Calculated properties

With PBEsol, we obtain for FeRbSe2 in #15 a volume of 27.7 Å³/atom. Calculations on InScN in #156 with r2SCAN yield a density of 5.73 g/cm³, a cohesive energy of 4.83 eV/atom and a states at Fermi level of 0.196 per eV per atom. Calculations on the 99Ru Mössbauer spectrum of Zr2Ru5B2Sb in P4/mbm with r2SCAN yield a mean isomer shift against Ru metal of -0.32 mm/s. Calculations on Ga4P3Sb in R3m with PET-OMAD-S (machine-learned potential) yield a volume of 22.0 Å³/atom.